DFT results

Calculations on Ba3(BO3)P (space group #194) with AMSET without the carriers' screening of phonons (r²SCAN's bands fitted to HSE06's, with spin-orbit coupling) yield an AMSET hole drift mobility at T = 900 K of 2 cm2/V·s, a peak thermoelectric power factor (PF) for holes calculated with AMSET at 900 K of 4.6 μW/(cm K²), a Seebeck coefficient calculated with AMSET at 900 K and a hole concentration of 10¹⁹ cm⁻³ of 507 uV/K, a ZT_max (p-type, T = 900 K, κ_ph assumed) of 0.38, a hole mobility μ_h at 900 K along the second-highest-mobility axis (AMSET) of 0.0 cm2/V·s and a hole POP scattering rate at 900 K (undoped crystal) of 884.4 per ps.